Calculated properties

Compound & Space group & Method & Remark & Result \\
\hline
Ti4C3 & R-3m & r2SCAN & - & unscreened intraband plasma energy 2.87 eV; unscreened plasma energy (minimum over polarisation directions) 2.38 eV; lowest plasmon frequency 12.40 eV; α$_{s}$ (opaque sample) 49 %; daylight transmission at 10 nm thickness 27 %; width of the energy range where the principal components of Re ε differ in sign 0.00 eV \\
Cs1 N7 P4 & No. 62 & r2SCAN & - & √⟨u²⟩ per Cartesian component for Cs at 0 K 0.038 Å; √⟨u²⟩ per Cartesian component for P at 0 K 0.037 Å; √⟨u²⟩ per Cartesian component for N at 0 K 0.052 Å \\
BaPb2 & Pnma & r2SCAN & doubtful: the gap is so narrow that the bands may be crossed or inverted & calculated minimum vertical band gap 0.281 eV \\
rhombohedral BiAlO$_{3}$ & - & r2SCAN & - & electron DOS mass m$_{de}$ 0.82 m_0; effective DOS N$_{c}$ (T = 300 K) 1.9e+19 cm^-3; E$_{CB2}$ − E$_{CB1}$ 1.91 eV; hole mass 2.8 m_0; m*$_{DOS}$,h 9.1 m_0; valence band effective density of states N$_{v}$ at room temperature 6.9e+20 cm^-3 \\
Hf2 Sb1 Se6 & No. 12 & r2SCAN+rVV10 & - & L* 62; a* coordinate in CIELAB color space 7; CIE b* -2; metric chroma C*$_{ab}$ 7 \\
Pd4 Ta1 W1 & No. 123 & PBEsol & - & cell volume per atom 15 Å³/atom \\
P2 Rh5 Sn1 Y1 & No. 123 & r2SCAN & - & elastic constant C$_{11}$ 307 GPa; elastic constant C$_{12}$ 113 GPa; elastic constant C$_{13}$ 132 GPa; elastic constant C$_{33}$ 287 GPa; elastic constant C$_{44}$ 116 GPa; elastic constant C$_{66}$ 112 GPa \\
La2 Mn1 Ru3 & No. 166 & PBEsol+DMFT & - & calculated band gap 0.0 eV \\
Ge1 Nb1 W1 & No. 129 & PET-OMat-S (machine-learned potential) & without LO-TO splitting & ω$_{max}$(Γ) 243 cm-1 \\
Nb2 O8 Ti1 V1 & No. 71 & HSE06 & - & ΔE$_{f}$ -2.8 eV/atom \\
Cd1 O3 Sb1 & No. 146 & r2SCAN+rVV10 & - & density ρ 7.02 g/cm^3; cohesive energy E$_{c}$ 3.94 eV/atom \\
Sr4 Zn1 & No. 139 & PBEsol & - & softest optical mode frequency at q = 0 (negative if unstable) 41.95 cm-1 \\